{"compound": "cubic Co3LaB", "space_group": "Pm-3m, cubic", "method": "DFT (r2SCAN)", "remark": "another spin order may be lower", "total spin moment [μB per formula unit]": 0.89}
{"compound": "monoclinic C14H12CuN4O4", "space_group": "P21/c, monoclinic", "method": "r2SCAN+rVV10", "net moment per formula unit [μB]": 1.00}
{"compound": "orthorhombic Tl3Ni2MnCl9", "space_group": "Cmmm, orthorhombic", "method": "r2SCAN+U+rVV10", "total spin moment [μB per formula unit]": 0.00}
{"compound": "monoclinic ZrIBr2", "space_group": "C2/m, monoclinic", "method": "HSEsol", "total spin moment [μB/formula unit]": 0.00}
{"compound": "trigonal Fe3Co10Pt", "space_group": "P3m1, trigonal", "method": "DFT (PBEsol)", "remark": "another spin order may be lower", "total spin moment [μB per formula unit]": 23.24}
{"compound": "NaAg2NiF6", "space_group": "P1", "method": "DFT (r2SCAN)", "remark": "another spin order may be lower", "net moment per formula unit [μB]": 3.0}
{"compound": "BaO", "space_group": "I41md", "method": "DFT (r2SCAN)", "total magnetic moment per formula unit [μB]": 0.00}
{"compound": "orthorhombic Nb5GaC2", "space_group": "Immm, orthorhombic", "method": "DFT (r2SCAN)", "total spin moment per formula unit [μB]": 0.00}
{"compound": "AgTaO3", "space_group": "I4/mcm", "method": "DFT (r2SCAN)", "net moment per formula unit [μB]": 0.00}
{"compound": "hexagonal Mn3Fe3SbP2", "space_group": "P-6, hexagonal", "method": "DFT (PBEsol)", "remark": "another spin order may be lower", "magnetic moment [μB/formula unit]": 12.26}
{"compound": "rhombohedral Bi3InO6", "space_group": "R-3, rhombohedral", "method": "DFT (r2SCAN)", "magnetic moment [μB per formula unit]": 0.00}
{"compound": "monoclinic Na2Li3RuO4", "space_group": "C2, monoclinic", "method": "hybrid DFT (HSE06)", "remark": "another spin order may be lower", "magnetic moment per formula unit [μB]": 3.0}